DFT results

1. Ni4N (P-43m): DFT-PBEsol unit-cell volume 51.55 Å³, number of formula units Z 1
2. Ag7Nb8O24 (R3): DFT (r2SCAN) unit-cell volume (hexagonal axes) 1457 Å³, number of atoms in the cell 117
3. ordered MnNiGe₀.₅Si₀.₅ (Pmc2₁): DFT (r2SCAN) unit-cell volume 150.6 Å³, number of atoms in the cell 12
4. Eu-Hg compound EuHg (Pm3̄m): PET-OMat-S (machine-learned potential) unit-cell volume 59.26 Å³, number of formula units Z 1
5. ZnHfO3 (R3c): DFT (r2SCAN) (remark: doubtful: two programs disagree under PBEsol) unit-cell volume (hexagonal axes) 344.2 Å³, number of atoms in the cell 30
6. cesium copper bromide (CsCuBr₂) (I4̄m2): r2SCAN+rVV10 unit-cell volume (Z = 2) 237.4 Å³
7. Ge1 Hf2 In1 Te2 (P4̄m2): r2SCAN+rVV10 unit-cell volume 133.3 Å³, number of formula units Z 1
8. Al1 Ge1 Te2 (R3̄m): DFT-PBEsol unit-cell volume (hexagonal axes, Z = 3) 297.8 Å³
9. calcium nickel germanide (Ca₂NiGe₂) (C2/m): DFT (r2SCAN) unit-cell volume 413.2 Å³, number of atoms in the cell 20
10. zirconium zinc nitride (Zr₃ZnN) (Pm3̄m): DFT (r2SCAN) unit-cell volume (Z = 1) 87.18 Å³, volume per atom 17.44 Å³
11. Ca1 Cu3 Ge3 O12 Si1 (R3̄): PET-OMat-S (machine-learned potential) unit-cell volume (hexagonal axes) 570.6 Å³, number of atoms in the cell 60, volume per atom 9.511 Å³
12. rutile titania (P4₂/mnm): rigid-ion Morse (force field) unit-cell volume (6 atoms) 62.80 Å³